DFT results

r²SCAN predicts that tetragonal Ti₃Au₂Ga (P4/mmm) has an optical reflectivity R at 450 nm of 49 %, an optical reflectivity R at 550 nm of 49 %, an optical reflectivity R at 633 nm of 49 % and an optical reflectivity R at 650 nm of 50 %.
r2SCAN+rVV10 predicts that La4ZrN4 (R-3m) has an optical reflectivity R at 450 nm of 24 %, an optical reflectivity R at 550 nm of 14 %, an optical reflectivity R at 633 nm of 33 % and an optical reflectivity R at 650 nm of 38 %.
r²SCAN gives orthorhombic Co₃Cu₂Ga₈ (Cmmm) an optical reflectivity R at 450 nm of 52 %, an optical reflectivity R at 550 nm of 48 %, an optical reflectivity R at 633 nm of 48 % and an optical reflectivity R at 650 nm of 48 %.
r²SCAN predicts that hexagonal TiNb₂B₆ (P6/mmm) has an optical reflectivity R at 450 nm of 43 %, an optical reflectivity R at 550 nm of 59 %, an optical reflectivity R at 633 nm of 65 % and an optical reflectivity R at 650 nm of 65 %.
r²SCAN predicts that rhombohedral ScAu₄Al₃ (R-3m) has an optical reflectivity R at 450 nm of 59 %, an optical reflectivity R at 550 nm of 62 %, an optical reflectivity R at 633 nm of 62 % and an optical reflectivity R at 650 nm of 62 %.
r²SCAN predicts that tetragonal HfPt₁₂Sn₃ (P4/mmm) has an optical reflectivity R at 450 nm of 57 %, an optical reflectivity R at 550 nm of 62 %, an optical reflectivity R at 633 nm of 59 % and an optical reflectivity R at 650 nm of 58 %.
r²SCAN predicts that orthorhombic NiTi₆N₄ (Cmcm) has an optical reflectivity R at 450 nm of 47 %, an optical reflectivity R at 550 nm of 48 %, an optical reflectivity R at 633 nm of 55 % and an optical reflectivity R at 650 nm of 56 %.
r²SCAN gives NiAg2Zn3 (Cmmm) an optical reflectivity R at 450 nm of 51 %, an optical reflectivity R at 550 nm of 49 %, an optical reflectivity R at 633 nm of 65 % and an optical reflectivity R at 650 nm of 68 %.
r²SCAN predicts that hexagonal BaSrGa₂Ge₂ (P6₃/mmc) has an optical reflectivity R at 450 nm of 39 %, an optical reflectivity R at 550 nm of 44 %, an optical reflectivity R at 633 nm of 41 % and an optical reflectivity R at 650 nm of 40 %.
r²SCAN predicts that monoclinic Pd₂Ag₄Au₃ (C2/m) has an optical reflectivity R at 450 nm of 53 %, an optical reflectivity R at 550 nm of 58 %, an optical reflectivity R at 633 nm of 63 % and an optical reflectivity R at 650 nm of 65 %.
r²SCAN predicts that tetragonal MnCoSb (P4/nmm) has an optical reflectivity R at 450 nm of 43 %, an optical reflectivity R at 550 nm of 42 %, an optical reflectivity R at 633 nm of 47 % and an optical reflectivity R at 650 nm of 46 %.
r²SCAN gives Na3Ag2Sn4 (C2/m) an optical reflectivity R at 450 nm of 60 %, an optical reflectivity R at 550 nm of 57 %, an optical reflectivity R at 633 nm of 51 % and an optical reflectivity R at 650 nm of 51 %.
r²SCAN gives tetragonal Sc₅Ru₄Ir (P4/mmm) an optical reflectivity R at 450 nm of 38 %, an optical reflectivity R at 550 nm of 41 %, an optical reflectivity R at 633 nm of 34 % and an optical reflectivity R at 650 nm of 35 %.
r²SCAN gives tetragonal Y₂ScP₂ (P4/mbm) an optical reflectivity R at 450 nm of 38 %, an optical reflectivity R at 550 nm of 38 %, an optical reflectivity R at 633 nm of 39 % and an optical reflectivity R at 650 nm of 38 %.
r²SCAN gives tetragonal La₂Au₂In (P4/mbm) an optical reflectivity R at 450 nm of 42 %, an optical reflectivity R at 550 nm of 54 %, an optical reflectivity R at 633 nm of 58 % and an optical reflectivity R at 650 nm of 58 %.
r2SCAN+rVV10 predicts that monoclinic La₆P₃TeSe₂ (C2/m) has an optical reflectivity R at 450 nm of 28 %, an optical reflectivity R at 550 nm of 24 %, an optical reflectivity R at 633 nm of 16 % and an optical reflectivity R at 650 nm of 14 %.
r²SCAN gives orthorhombic Mg₅Rh₆Sn (Cmmm) an optical reflectivity R at 450 nm of 51 %, an optical reflectivity R at 550 nm of 53 %, an optical reflectivity R at 633 nm of 57 % and an optical reflectivity R at 650 nm of 57 %.
r²SCAN gives ScTiCu4ZnGa (P4/mmm) an optical reflectivity R at 450 nm of 38 %, an optical reflectivity R at 550 nm of 39 %, an optical reflectivity R at 633 nm of 46 % and an optical reflectivity R at 650 nm of 48 %.
r²SCAN gives tetragonal Y₂Pt₄Al₃Ge (P-4m2) an optical reflectivity R at 450 nm of 46 %, an optical reflectivity R at 550 nm of 50 %, an optical reflectivity R at 633 nm of 58 % and an optical reflectivity R at 650 nm of 60 %.
r²SCAN predicts that Pd3Cu4Ag (I4/mmm) has an optical reflectivity R at 450 nm of 55 %, an optical reflectivity R at 550 nm of 61 %, an optical reflectivity R at 633 nm of 65 % and an optical reflectivity R at 650 nm of 65 %.
r²SCAN gives orthorhombic Ni₈GaAs₂ (Immm) an optical reflectivity R at 450 nm of 46 %, an optical reflectivity R at 550 nm of 57 %, an optical reflectivity R at 633 nm of 61 % and an optical reflectivity R at 650 nm of 61 %.
r²SCAN predicts that CaIrIn3Ga (Pmma) has an optical reflectivity R at 450 nm of 59 %, an optical reflectivity R at 550 nm of 60 %, an optical reflectivity R at 633 nm of 60 % and an optical reflectivity R at 650 nm of 60 %.
r²SCAN predicts that orthorhombic HfIr₆Zn₅ (Cmmm) has an optical reflectivity R at 450 nm of 46 %, an optical reflectivity R at 550 nm of 46 %, an optical reflectivity R at 633 nm of 46 % and an optical reflectivity R at 650 nm of 46 %.
r²SCAN gives tetragonal Ta₈N (P4₂/mnm) an optical reflectivity R at 450 nm of 48 %, an optical reflectivity R at 550 nm of 52 %, an optical reflectivity R at 633 nm of 55 % and an optical reflectivity R at 650 nm of 55 %.
r²SCAN gives tetragonal Sc₃MgAl₁₂ (P4/mmm) an optical reflectivity R at 450 nm of 67 %, an optical reflectivity R at 550 nm of 69 %, an optical reflectivity R at 633 nm of 65 % and an optical reflectivity R at 650 nm of 64 %.
r²SCAN gives Hf4InSnC2 (P-6m2) an optical reflectivity R at 450 nm of 47 %, an optical reflectivity R at 550 nm of 47 %, an optical reflectivity R at 633 nm of 51 % and an optical reflectivity R at 650 nm of 52 %.
r²SCAN predicts that orthorhombic CrFe₂B₄ (Immm) has an optical reflectivity R at 450 nm of 47 %, an optical reflectivity R at 550 nm of 48 %, an optical reflectivity R at 633 nm of 52 % and an optical reflectivity R at 650 nm of 52 %.
r²SCAN gives monoclinic Cu₃Au₄ (C2/m) an optical reflectivity R at 450 nm of 53 %, an optical reflectivity R at 550 nm of 64 %, an optical reflectivity R at 633 nm of 72 % and an optical reflectivity R at 650 nm of 73 %.
r²SCAN gives orthorhombic CoNiZn₂ (Cmmm) an optical reflectivity R at 450 nm of 52 %, an optical reflectivity R at 550 nm of 58 %, an optical reflectivity R at 633 nm of 60 % and an optical reflectivity R at 650 nm of 61 %.
r²SCAN gives cubic Au₂TiAl (Fm-3m) an optical reflectivity R at 450 nm of 57 %, an optical reflectivity R at 550 nm of 40 %, an optical reflectivity R at 633 nm of 40 % and an optical reflectivity R at 650 nm of 41 %.
r²SCAN gives orthorhombic LaPdSn₂ (Cmcm) an optical reflectivity R at 450 nm of 47 %, an optical reflectivity R at 550 nm of 48 %, an optical reflectivity R at 633 nm of 50 % and an optical reflectivity R at 650 nm of 51 %.
r²SCAN predicts that rhombohedral Y₂Pd₂Zn₁₅ (R-3m) has an optical reflectivity R at 450 nm of 56 %, an optical reflectivity R at 550 nm of 54 %, an optical reflectivity R at 633 nm of 62 % and an optical reflectivity R at 650 nm of 64 %.